Calculated properties

When aluminum orthoarsenate (AlAsO₄) (space group I-4) (at a temperature of 600 K) is calculated with r²SCAN, the cubic forces at classical thermal displacements percent of harmonic is 20. We ran r²SCAN+rVV10 on Si2Se (space group Cmcm) (at 300 K) and found that its cubic forces at classical thermal displacements percent of harmonic is 15, its four phonon percent of heat carrying phonons scattering is 13 and its tunnelling percent of conductivity is 0.00.